Calculated properties

Sr₆Bi₂PI₃ [#12] by r2SCAN+rVV10 → energy above the convex hull 18 meV atom⁻¹, E_coh 3.59 eV per atom, volumetric mass density 4.90 g/cm³, formation energy with SOC -1.516 eV per atom
Ti₂Ni₂Ir₂ZnAl [#115], (112) face, Ti₂Ni₂Ir₂ZnAl termination above Ti₂Ni₂Ir₂ZnAl by r²SCAN → E_vac − EF 4.56 eV
TlAsS₂ [#14] by r2SCAN+rVV10 shifted to the HSE06 gap → calculated excess of the optical onset over the energy gap 0.21 eV, photon energy at which the direct absorption coefficient reaches 10 μm⁻¹ 2.61 eV, direct optical absorption coefficient α at λ = 589 nm 0.00 per μm, limiting efficiency of a 0.5-micrometre-thick solar cell based on the direct absorption spectrum 13.0 %
LaGd₃O₄Br₄ [#38] by r2SCAN+rVV10 → energy above the convex hull 8 meV atom⁻¹, E_coh 6.11 eV per atom, volumetric mass density 6.71 g/cm³
BaSrZn₂Si₂ [#164] by r²SCAN → L* value 71, a* coordinate in CIELAB color space 0.00, colour coordinate b* 10, colour coordinate C* (CIELAB) 10
RaBiBS₄ [#12] by r2SCAN+rVV10 → calculated minimum direct band gap with spin-orbit coupling 2.20 eV
HfIrCu [#63] by PET-OMAD-S (machine-learned potential) → lowest ω_opt(Γ) (< 0 if imaginary) 88.70 1/cm
tetragonal Sn (101) on cubic BP (110) by r2SCAN+rVV10 with HSE06 band edges (remark: this method failed a lab check: a barrier's change between two metals on one substrate) → barrier height ΦBn 1.43 eV, barrier height ΦBp 0.52 eV
Gd2Ge2O7 [P41212] by r2SCAN and HSE06 → frequency of the highest polar LO mode 887 1/cm
BaFe₄Ti₂O₁₁ [#15] by r2SCAN+U → formation energy from the elements -2.42 eV per atom
SiC, tantalum interstitial migration, 3C, charge state +4, unpaired electrons: 1 by CCSD(T) embedded in RPA+ (remark: this method missed its lab check) → ΔEm for three-dimensional migration 2.39 eV
La2YbSe4 [I-42d] by r2SCAN+rVV10 → calculated minimum direct band gap 0.38 eV, calculated band gap in the presence of spin-orbit coupling 0.12 eV
Y2SSe2 [C2/m] by GGA-PBEsol (remark: doubtful) → me* 0.37 m₀
PtNiAl₂ [#119] by GGA-PBEsol → average volume per atom 13.1 Å³ per atom
Ge₅Si [#10], neutral germanium vacancy (site 1 of 5), 72-atom cell by r²SCAN → average nearest-neighbor outward relaxation at the defect site -0.258 angstrom, maximum displacement of a host atom from its unrelaxed position 0.314 angstrom
Sc3BSn [R-3m] by r²SCAN → unit-cell edge length a 6.574 angstrom, cell length c 8.048 angstrom